First-principles data

r2SCAN+rVV10 gives CuRbSe [No. 194] a total magnetic moment of 0.00 μB per formula unit.

Hartree-Fock predicts that TlTiSe2 [C2/c] (remark: another spin order may be lower) has a total magnetic moment of 1.0 μB per formula unit.

DFT-r2SCAN gives TaZr$_2$Co$_2$N$_5$ [No. 164] (remark: the magnetic order is undecided) a total magnetic moment of 4.0 μB per formula unit.

r2SCAN+rVV10 gives ZrLiON [No. 63] a total magnetic moment of 0.00 μB per formula unit.

DFT-PBEsol gives manganese(II) chromite (MnCr$_2$O$_4$) [No. 12] (remark: another spin order may be lower) a total magnetic moment of 1.00 μB per formula unit.

r2SCAN+rVV10 gives CoTe$_3$ [No. 14] a total magnetic moment of 0.42 μB per formula unit.

RPBE predicts that Mn$_2$PAs [No. 187] (remark: other calculations of this phase find no net moment) has a total magnetic moment of 5.40 μB per formula unit.

DFT-r2SCAN predicts that SrLi$_4$P$_2$ [No. 166] has a total magnetic moment of 0.00 μB per formula unit.

PBE+D2 gives Co2FeAl [Fm-3m] a total magnetic moment of 4.96 μB per formula unit.

DFT-r2SCAN predicts that Sc$_6$CN$_2$ [No. 12] has a total magnetic moment of 0.00 μB per formula unit.

MS-PBEl predicts that Ru$_2$SrBaO$_6$ [No. 44] (remark: another spin order may be lower) has a total magnetic moment of 4.00 μB per formula unit.

r2SCAN+rVV10 gives MgTl$_2$O$_2$ [No. 164] a total magnetic moment of 0.00 μB per formula unit.